First-principles data

[LDA] ordered AlP0.6Sb0.4 (I-4m2): calculated band gap = 0.8 eV
[HSE06] Na3SbSe4 (I-42m): calculated band gap = 2.5 eV
[HSE06] C9H10CuN6O (P-1): calculated band gap = 2.8 eV
[MS-B86bl] Cd3Sn (Pm-3m): calculated band gap = 0.0 eV